Calculated properties

DFT-r2SCAN run on monoclinic K1 Li1 O2 Zn1 (space group C2/m) finished: rms displacement at 298 K (Zn, a) = 0.082 Å, rms displacement at 298 K (Zn, b) = 0.085 Å, rms displacement at 298 K (Zn, c) = 0.085 Å, rms displacement at 298 K (O, a) = 0.097 Å, rms displacement at 298 K (O, b) = 0.085 Å, rms displacement at 298 K (O, c) = 0.090 Å